First-principles data

Calculations on AuSbTe3 in P-3m1 with r2SCAN+rVV10 yield a cell volume of 848.7 Å³ and a number of formula units Z of 6. With PBEsol, we obtain for Sc3InN4 in R-3m a cell volume (hexagonal axes) of 275.9 Å³, a number of formula units Z of 3 and a volume per atom of 11.50 Å³. With r²SCAN, we obtain for Ba4La2Ti3Nb2O18 in R-3m a cell volume (hexagonal axes) of 1157 Å³ and a number of formula units Z of 3. With PBEsol, we obtain for CuAgCdSiSe2Te2 in Ama2 a cell volume (Z = 4) of 833.1 Å³. With r²SCAN, we obtain for Zr2IrAu in Amm2 a cell volume of 154.8 Å³ and a number of formula units Z of 2. Calculations on Ra2Ba2Ta2O9 in P6_3/mmc with r²SCAN yield a cell volume (Z = 2) of 540.0 Å³. With r²SCAN, we obtain for Ho5Ir2 in C2/c a cell volume (28 atoms) of 711.2 Å³. With r²SCAN, we obtain for BaSr4Ir in C2/m a cell volume (24 atoms) of 1155 Å³ and a volume per atom of 48.12 Å³.